Simulation summary

Calculations on orthorhombic CsCu₂VSe₄ [Ama2] with r2SCANh yield a cell volume V (32 atoms) of 863.7 Å³. With DFT-LDA, we obtain for hexagonal Ti₆InSn [P-6m2] a unit cell volume of 135.1 Å³ and a number of formula units Z of 1. With EAM (force field), we obtain for monoclinic TaW₅ [P2/m] a cell volume V (Z = 1) of 96.87 Å³. Calculations on orthorhombic V₅Co [Cmmm] with r²SCAN yield a cell volume (Z = 2) of 152.4 Å³ and a volume per atom of 12.70 Å³.